Computed values

Al2 La2 Pd1 Pt1 (Pmc21, orthorhombic) was studied in DFT-r2SCAN, where its colour parameter L* equals 77, its redness (a*) equals -1, its CIELAB b* (+ yellow, − blue) equals 2 and its C* (CIELAB color) equals 2. Within DFT-r2SCAN, ErNi4As2 (P42/mnm) is found to have a colour parameter L* of 75, a redness (a*) of 3, a CIELAB b* (+ yellow, − blue) of 5 and a C* (CIELAB color) of 6. Ga2 La1 Pt1 Rh1 (P4/nmm, tetragonal) was studied in DFT-r2SCAN, where its colour parameter L* equals 77, its redness (a*) equals 2, its CIELAB b* (+ yellow, − blue) equals 1 and its C* (CIELAB color) equals 2. Bi2 Ni3 (P-3m1, trigonal) was studied in r2SCAN+rVV10, where its colour parameter L* equals 78, its redness (a*) equals 1, its CIELAB b* (+ yellow, − blue) equals 5 and its C* (CIELAB color) equals 5. Within DFT-r2SCAN, YPd4Sn3 (Pm) is found to have a colour parameter L* of 80, a redness (a*) of 2, a CIELAB b* (+ yellow, − blue) of 8 and a C* (CIELAB color) of 9. La2Ni2Si (Immm) was studied in DFT-r2SCAN, where its colour parameter L* equals 79, its redness (a*) equals 1, its CIELAB b* (+ yellow, − blue) equals 1 and its C* (CIELAB color) equals 2. Within r2SCAN+rVV10, P2 S6 Sc1 (R3, rhombohedral) is found to have a colour parameter L* of 48, a redness (a*) of 1, a CIELAB b* (+ yellow, − blue) of -9 and a C* (CIELAB color) of 9. Nb2 Ta1 W2 (Cmcm, orthorhombic) was studied in DFT-r2SCAN, where its colour parameter L* equals 79, its redness (a*) equals 1, its CIELAB b* (+ yellow, − blue) equals 2 and its C* (CIELAB color) equals 2. Rh1 Sn1 V6 (Pm-3, cubic) was studied in DFT-r2SCAN, where its colour parameter L* equals 84, its redness (a*) equals 1, its CIELAB b* (+ yellow, − blue) equals 3 and its C* (CIELAB color) equals 3. Mn2 Ni1 O6 (P-31m, trigonal) was studied in r2SCAN+U, where its colour parameter L* equals 53, its redness (a*) equals -5, its CIELAB b* (+ yellow, − blue) equals -7 and its C* (CIELAB color) equals 9. Within DFT-r2SCAN, GaZr4S8 (F-43m) is found to have a colour parameter L* of 50, a redness (a*) of -2, a CIELAB b* (+ yellow, − blue) of -23 and a C* (CIELAB color) of 23. Within DFT-r2SCAN, Fe1 Pd6 V1 (P4/mmm, tetragonal) is found to have a colour parameter L* of 84, a redness (a*) of 1, a CIELAB b* (+ yellow, − blue) of -2 and a C* (CIELAB color) of 3.